Computed values

NaCaFeF6 (space group P321) by r2SCAN+U → volume of the conventional unit cell 371.0 Å³, number of atoms in the cell 27, volume per atom 13.74 Å³
H2InN (space group R3m, No. 160) by PBEsol+D3 → volume of the conventional unit cell (hexagonal axes) 148.1 Å³, number of atoms in the cell 12
GaSe4Sr2 (space group P21/c, No. 14) by GGA-PBEsol → volume of the conventional unit cell (Z = 8) 1496 Å³
PRhRu (space group F-43m, No. 216) by SCAN → volume of the conventional unit cell (Z = 4) 166.5 Å³
S2TlY (space group R-3m, No. 166) by r²SCAN → volume of the conventional unit cell (hexagonal axes, 12 atoms) 314.5 Å³
CdSnS2 (space group P63mc) by r²SCAN → volume of the conventional unit cell 213.2 Å³, number of formula units Z 2
Ba2BiO6Sc (space group Fm-3m, No. 225) by vdW-DF3-opt1 → volume of the conventional unit cell 588.0 Å³, number of formula units Z 4, volume per atom 14.70 Å³
CaPt (space group Cmcm, No. 63) by r²SCAN → volume of the conventional unit cell (8 atoms) 182.4 Å³, volume per atom 22.80 Å³
Ca4NZn2 (space group I41/amd, No. 141) by r²SCAN → volume of the conventional unit cell (Z = 4) 660.2 Å³
In4Te2SeS (space group R3m) by PET-OMat-S+D3(BJ) (machine-learned potential) → volume of the conventional unit cell (hexagonal axes) 752.0 Å³, number of formula units Z 3
MgPbSeTe (space group P2/m, No. 10) by SOGGA → volume of the conventional unit cell (Z = 2) 214.2 Å³, volume per atom 26.77 Å³
CaBi4O6Br2 (space group I4/mmm) by rVV10 → volume of the conventional unit cell (26 atoms) 500.6 Å³